Simulation summary

Crystal & Space group & Functional & Result \\
\hline
NaLi$_2$Sr$_8$Cu$_2$Si$_4$Cl$_5$ & R$\bar{3}$m & r2SCAN+rVV10 & magnetic moment per formula unit 0.00 μB \\
MnPtZn$_4$ & P2$_1$/m & r2SCAN meta-GGA & total spin moment 0.00 μB per formula unit \\
Nb2Mn & I4/mcm & r2SCAN+SOC & total spin moment 1.45 μB/formula unit \\
NaCuPd2F8 & P-1 & r2SCAN meta-GGA & total spin moment 0.00 μB/formula unit \\